Computed values

Within GGA-PBEsol, B2AsSb [R3m] is found to have a cell volume (hexagonal axes) of 188.9 Å³, a number of atoms in the cell of 12 and a volume per atom of 15.74 Å³.
Within PET-MAD-S 1.6 (machine-learned potential), ordered InSb₀.₇₅P₀.₂₅ [Cm, no. 8] is found to have a cell volume V of 519.5 Å³ and a number of atoms in the cell of 16.
Within r²SCAN, Ti₆C₃O₂ [C2/m, no. 12] is found to have a unit cell volume (Z = 2) of 237.2 Å³.
CsAcSiO₄ [Pnma, no. 62] was studied in r²SCAN, where its volume of the unit cell equals 458.6 Å³ and its number of atoms in the cell equals 28.
Within r²SCAN, Ca₅Sb₃F [Pnma, no. 62] is found to have a unit cell volume of 1005 Å³ and a number of atoms in the cell of 36.
Within r²SCAN, TiNiGe [Pnma] is found to have a unit-cell volume of 164.5 Å³ and a number of formula units Z of 4.
Within DFT-LDA, Ni₃Sn₂Bi₂ [C2/m, no. 12] is found to have a unit cell volume of 258.7 Å³ and a number of formula units Z of 2.
YHfNi₂ [P4/mmm, no. 123] was studied in SOGGA, where its volume of the conventional unit cell equals 67.64 Å³ and its number of atoms in the cell equals 4.
LaLu₂Co₂B₂O₃ [I4/mmm, no. 139] was studied in GGA-PBEsol, where its unit cell volume equals 242.1 Å³ and its number of atoms in the cell equals 20.
Within r2SCAN+rVV10, Cs₃Ca₃H₂Br₇ [P4/mmm, no. 123] is found to have a unit-cell volume (Z = 1) of 481.1 Å³.
Within DFT-LDA, defect chalcopyrite ZnGa2Se4 [I-4] is found to have a cell volume V of 320.9 Å³ and a number of formula units Z of 2.
Ti₃RuNiCu [P4mm, no. 99] was studied in PET-OMat-S (machine-learned potential), where its unit cell volume (6 atoms) equals 85.67 Å³ and its volume per atom equals 14.28 Å³.
Lu3Co11B4 [P6/mmm] was studied in r²SCAN, where its conventional cell volume equals 206.6 Å³ and its number of formula units Z equals 1.
LaTi₂Ga₄ [I4/mmm, no. 139] was studied in GGA-PBEsol, where its volume of the unit cell equals 253.0 Å³ and its number of atoms in the cell equals 14.
Sr₃FeGe₂O₈ [C2/c, no. 15] was studied in PBE+U, where its cell volume V (Z = 4) equals 797.4 Å³.
TiPt₆Zn [P4/mmm, no. 123] was studied in GGA-PBEsol, where its volume of the unit cell (Z = 1) equals 117.3 Å³.